First-principles data

PbGeO3 (space group R-3) was studied in r2SCAN, where its cell volume (hexagonal axes, 90 atoms) equals 1630 Å³. B2Al5As5Sb2 (space group R3m) was studied in PET-OMAD-S (machine-learned potential), where its unit cell volume (hexagonal axes) equals 900.6 Å³ and its number of formula units Z equals 3. Within PBEsol, Si2GeC (space group P-4m2) is found to have a unit cell volume of 60.16 Å³ and a number of formula units Z of 1. ScNbC2 (space group P6_3/mmc) was studied in PET-OMat-S (machine-learned potential), where its volume of the conventional unit cell (Z = 2) equals 95.62 Å³ and its volume per atom equals 11.95 Å³. Within r2SCAN, KZnP (space group P-6m2) is found to have a conventional cell volume (Z = 1) of 72.80 Å³ and a volume per atom of 24.27 Å³. Within MACE-MPA-0 (machine-learned potential), Li2MgTiO4 (space group I-4m2) is found to have a unit cell volume of 148.7 Å³, a number of atoms in the cell of 16 and a volume per atom of 9.292 Å³. GeSnPCl (space group R3m) was studied in PBEsol, where its cell volume (hexagonal axes, Z = 3) equals 270.4 Å³ and its volume per atom equals 22.53 Å³. Within r2SCAN+rVV10, La4NiRu2Si (space group Pm) is found to have a volume of the conventional unit cell (Z = 1) of 188.7 Å³. Within SevenNet-l3i5 (machine-learned potential), HfAgSi2 (space group P4/nmm) is found to have a cell volume V of 136.6 Å³ and a number of atoms in the cell of 8. Within SevenNet-l3i5 (machine-learned potential), Sc2YInO6 (space group R3) is found to have a volume of the conventional unit cell (hexagonal axes) of 387.7 Å³ and a number of atoms in the cell of 30. BaRuAs (space group P4/nmm) was studied in PBEsol, where its conventional cell volume (Z = 2) equals 165.8 Å³. Co2NI (space group P-4m2) was studied in PET-MAD-S 1.6 (machine-learned potential), where its cell volume V (Z = 1) equals 63.49 Å³ and its volume per atom equals 15.87 Å³. In2SnGeTe6 (space group P31m) was studied in HSE06+D3(BJ), where its unit-cell volume equals 308.0 Å³ and its number of formula units Z equals 1. CsLaP4O12 (space group P2_1) was studied in revPBE+D3, where its unit cell volume (36 atoms) equals 598.3 Å³. BaSrTlInI6 (space group R3) was studied in SevenNet-l3i5 (machine-learned potential), where its cell volume (hexagonal axes) equals 1540 Å³ and its number of formula units Z equals 3. Within MACE-MPA-0 (machine-learned potential), Ir2MgAl (space group P4/mmm) is found to have a unit-cell volume (Z = 1) of 57.24 Å³. Nb3Ge5As (space group C2) was studied in LDA, where its volume of the conventional unit cell (Z = 2) equals 284.9 Å³ and its volume per atom equals 15.83 Å³. Within PET-OMat-S (machine-learned potential), BaCaMg4Au6 (space group I4/mmm) is found to have a cell volume of 511.7 Å³ and a number of formula units Z of 2. Within PBEsol, AgGaSeSO8 (space group Cm) is found to have a conventional cell volume (Z = 2) of 311.4 Å³. NbTa2O6 (space group P-3m1) was studied in r2SCAN, where its unit cell volume (9 atoms) equals 91.60 Å³. Within HSE06, Na6TeSeH2 (space group Fm-3m) is found to have a conventional cell volume (40 atoms) of 792.7 Å³. Within r2SCAN, ThTcH4 (space group P-6m2) is found to have a conventional cell volume of 60.30 Å³ and a number of formula units Z of 1. Within PBE, Ho3Co8Sn4 (space group P6_3mc) is found to have a unit-cell volume of 507.0 Å³, a number of formula units Z of 2 and a volume per atom of 16.90 Å³. Pt2CdBi (space group P-6m2) was studied in r2SCAN, where its unit cell volume equals 85.52 Å³ and its number of formula units Z equals 1.